Calculated properties

Compound; Space group; Case; Method; Result
Na2PtCl2F4; C2/m; -; r²SCAN; volume 20.0 Å³ per atom
CsNaAg2Cl4; I222; -; r2SCAN+rVV10; "energy above hull 65 meV/atom; cohesive energy 3.09 eV/atom; density 3.73 g/cm³"
wurtzite ZnTe; P6_3mc; (11-20)-plane biaxial strain: +3%; MACE-MPA-0 (machine-learned potential); lowest optical phonon at the zone centre (negative if imaginary) 44.44 cm⁻¹
Ga2Te2S; Imm2; -; r2SCAN+rVV10; "energy above hull 35 meV/atom; cohesive energy 3.33 eV/atom; density 5.01 g/cm³; formation energy with spin-orbit coupling -0.495 eV/atom"